First-principles data

ReAsTeO7 (space group Pc) was studied in r2SCAN+rVV10, where its cell volume equals 317.4 Å³ and its number of formula units Z equals 2.

ZrSi2N4 (space group Pbam) was studied in r²SCAN, where its cell volume (Z = 2) equals 147.6 Å³ and its volume per atom equals 10.54 Å³.

Au2Cu2Sn (space group I4mm) was studied in r²SCAN, where its volume of the unit cell (10 atoms) equals 164.4 Å³.

Sc4SnGeN (space group Cmcm) was studied in r²SCAN, where its unit cell volume equals 542.4 Å³ and its number of formula units Z equals 4.